| Crystal | Space group | Functional | Result |
|---|---|---|---|
| C6H5BrN2 | No. 2 | rVV10 | volume of the conventional unit cell (28 atoms) 338.7 Å³ |
| Ba2GaVO6 | No. 225 | vdW-DF-C09 | unit-cell volume (Z = 4) 490.8 Å³ |
| ReS2O9Cl | P-1 | r²SCAN+rVV10 | volume of the conventional unit cell 383.5 Å³; number of atoms in the cell 26 |
| Sc3TiN4 | Pm-3m | DFT-r2SCAN | cell volume 86.56 Å³; number of atoms in the cell 8; volume per atom 10.82 Å³ |
| Li4Zn4PN3 | P-43m | DFT-PBEsol | cell volume V 131.5 Å³; number of formula units Z 1 |
| Li4CdTe3 | C2221 | r²SCAN+rVV10 | unit-cell volume (Z = 4) 827.2 Å³ |
| In3BN2P2 | No. 115 | OFR2 | conventional cell volume (8 atoms) 133.7 Å³ |
| Ag5Fe3Ga2S10 | No. 6 | r²SCAN+rVV10 | volume of the unit cell 415.2 Å³; number of atoms in the cell 20 |
| CrIr2 | No. 139 | rSCAN | conventional cell volume (Z = 2) 80.03 Å³ |
| LiAgMnS2 | No. 43 | DFT-r2SCAN | cell volume 767.6 Å³; number of atoms in the cell 40 |
| SrZn(SeO3)2 | P21/c | DFT-r2SCAN | unit-cell volume 628.4 Å³; number of formula units Z 4; volume per atom 15.71 Å³ |
| Li2RbPS4 | No. 121 | SOGGA | unit cell volume 345.3 Å³; number of atoms in the cell 16 |
| GaSeBr | No. 29 | HSE06+D3 | cell volume 322.2 Å³; number of formula units Z 4 |
| NaAg2RhF6 | No. 148 | DFT-r2SCAN | volume of the conventional unit cell (hexagonal axes) 402.0 Å³; number of formula units Z 3 |
| Li2SbS3 | No. 2 | DFT-r2SCAN | volume of the unit cell 262.7 Å³; number of atoms in the cell 12 |
| Ti2AlC MAX phase | P63/mmc | PET-OMat-S (machine-learned potential) | volume of the unit cell (8 atoms) 112.0 Å³; volume per atom 14.00 Å³ |